- C₈H₄As₂ in P2₁/c: HSE06+D3 mean distance from the As site to its first shell of neighbours 1.657 Å